| Compound | Symmetry | Theory | Result |
|---|---|---|---|
| In5Ti2Zr5 | No. 12 | r2SCAN | energy above hull (E_hull) 74 meV/atom; cohesion energy 4.45 eV/atom; DOS at E_F 0.48 per eV per atom; bare linear specific-heat coefficient γ_b 13.7 mJ/(mol K²); crystal density 7.23 g cm⁻³ |
| MnNbTi4 | No. 12 | r2SCAN | energy above hull (E_hull) 52 meV/atom; cohesion energy 4.72 eV/atom; DOS at E_F 0.80 per eV per atom; bare linear specific-heat coefficient γ_b 11.28 mJ/(mol K²); crystal density 5.92 g cm⁻³ |
| Ag5Ga7 | C2/m | r2SCAN | energy above hull (E_hull) 123 meV/atom; cohesion energy 2.74 eV/atom; DOS at E_F 0.31 per eV per atom; bare linear specific-heat coefficient γ_b 8.9 mJ/(mol K²); crystal density 7.78 g cm⁻³ |
| Co3WZr2 | No. 166 | r2SCAN | energy above hull (E_hull) 101 meV/atom; cohesion energy 5.72 eV/atom; DOS at E_F 0.72 per eV per atom; bare linear specific-heat coefficient γ_b 10.14 mJ/(mol K²); crystal density 9.97 g cm⁻³; DFT+SOC formation energy -0.128 eV/atom |
| PdAu5In2 | Pbam | r2SCAN | energy above hull (E_hull) 15 meV/atom; cohesion energy 3.46 eV/atom; DOS at E_F 0.34 per eV per atom; bare linear specific-heat coefficient γ_b 6.48 mJ/(mol K²); crystal density 15.28 g cm⁻³; DFT+SOC formation energy -0.213 eV/atom |
| Al2AuFe | No. 123 | r2SCAN | energy above hull (E_hull) 91 meV/atom; cohesion energy 4.10 eV/atom; DOS at E_F 0.40 per eV per atom; bare linear specific-heat coefficient γ_b 3.76 mJ/(mol K²); crystal density 8.96 g cm⁻³; DFT+SOC formation energy -0.301 eV/atom |
| RuCoO4 | No. 30 | r2SCAN+U | energy above hull (E_hull) 63 meV/atom; DOS at E_F 0.36 per eV per atom; bare linear specific-heat coefficient γ_b 5.10 mJ/(mol K²); crystal density 6.10 g cm⁻³ |
| MnAu6In2 | P42/mnm | r2SCAN | energy above hull (E_hull) 66 meV/atom; cohesion energy 3.34 eV/atom; DOS at E_F 0.33 per eV per atom; bare linear specific-heat coefficient γ_b 7.02 mJ/(mol K²); crystal density 14.93 g cm⁻³; DFT+SOC formation energy -0.171 eV/atom |
| Hf2As | No. 58 | r2SCAN | energy above hull (E_hull) 0.0 meV/atom; cohesion energy 6.10 eV/atom; DOS at E_F 0.51 per eV per atom; bare linear specific-heat coefficient γ_b 3.57 mJ/(mol K²); crystal density 12.23 g cm⁻³; DFT+SOC formation energy -0.906 eV/atom |
| Hf10FeSb5 | I422 | r2SCAN | energy above hull (E_hull) 0.0 meV/atom; cohesion energy 5.58 eV/atom; DOS at E_F 0.63 per eV per atom; bare linear specific-heat coefficient γ_b 23.7 mJ/(mol K²); crystal density 12.17 g cm⁻³; DFT+SOC formation energy -0.517 eV/atom |
| Au6RhMn2 | No. 12 | r2SCAN | energy above hull (E_hull) 12 meV/atom; cohesion energy 3.81 eV/atom; DOS at E_F 0.29 per eV per atom; bare linear specific-heat coefficient γ_b 6.21 mJ/(mol K²); crystal density 15.54 g cm⁻³; DFT+SOC formation energy -0.215 eV/atom |
| Sr3Mg2Ag4 | C2/m | r2SCAN | energy above hull (E_hull) 27 meV/atom; cohesion energy 2.48 eV/atom; DOS at E_F 0.51 per eV per atom; bare linear specific-heat coefficient γ_b 10.80 mJ/(mol K²); crystal density 4.93 g cm⁻³ |